When Y6Sb3TeSe2 (space group C2/m) is calculated with DFT (PBEsol), the cell volume is 642.1 Å³ and the number of formula units Z is 2.
We ran GFN1-xTB (tight binding) on W2S3Se (space group P3m1) and found that its cell volume is 104.6 Å³ and its number of formula units Z is 1.
When Cu2Hf2O5 (space group P-1) is calculated with r2SCAN meta-GGA, the cell volume is 851.8 Å³ and the number of atoms in the cell is 72.
We ran MACE-MPA-0+D3(BJ) (machine-learned potential) on K2GaInO4 (space group P2/m) and found that its cell volume is 108.0 Å³ and its number of formula units Z is 1.
We ran r²SCAN+D4 on SbCCl9 (space group R3) and found that its cell volume (hexagonal axes, 33 atoms) is 974.5 Å³ and its volume per atom is 29.53 Å³.
We ran r²SCAN+rVV10 on SrCsTeCl (space group P4/mmm) and found that its cell volume is 466.9 Å³ and its number of formula units Z is 3.
When In3Cd3Zn2 (space group P1) is calculated with PET-OMat-S (machine-learned potential), the cell volume (8 atoms) is 185.6 Å³ and the volume per atom is 23.21 Å³.
We ran r²SCAN+rVV10 on Bi2O3 (space group Pbcn) and found that its cell volume is 340.8 Å³, its number of formula units Z is 4 and its volume per atom is 17.04 Å³.
We ran DFT (PBE) on ordered Hg0.5Zn0.5Te (space group P3m1) and found that its cell volume (4 atoms) is 132.4 Å³.
When AlBNP (space group R3m) is calculated with PBE+D3(BJ), the cell volume (hexagonal axes, 12 atoms) is 136.3 Å³ and the volume per atom is 11.36 Å³.
We ran AM05 on GaIn2Sb3 (space group Imm2) and found that its cell volume is 394.0 Å³ and its number of atoms in the cell is 12.
We ran BLYP on TiZrHf2O8 (space group I-4) and found that its cell volume is 278.0 Å³ and its number of formula units Z is 2.